Calculated properties

| crystal | symmetry | system | theory | result |
|---|---|---|---|---|
| AsGe2P3Zn2 | C2, No. 5 | oxygen substituting for phosphorus (O_P), site 2b at 0 0.76 0.5 | HSE06 | ε(+/-) − Ev 0.71 eV; Ec − ε(+/-) 1.08 eV |
| BCuSe2 | Pna2_1, No. 33 | chromium substituting for copper (Cr_Cu) | HSE06 | ε(+/0) − Ev 0.55 eV; Ec − ε(+/0) 2.06 eV |